Simulation summary

* h-YInO3: r2SCAN meta-GGA hole Fröhlich polaron binding energy 272 meV, binding energy Eb of the Frohlich electron polaron 101 meV
* MgCdO2 [R-3m, No. 166]: r2SCAN meta-GGA hole Fröhlich polaron binding energy 229 meV, binding energy Eb of the Frohlich electron polaron 84 meV
* Mg3CdSe4 [P-43m]: r2SCAN meta-GGA hole Fröhlich polaron binding energy 60 meV, binding energy Eb of the Frohlich electron polaron 24 meV